r2SCAN+rVV10 run on Pd8HfO40Se15 (P1) finished: net magnetic moment μ = 0.00 μB/atom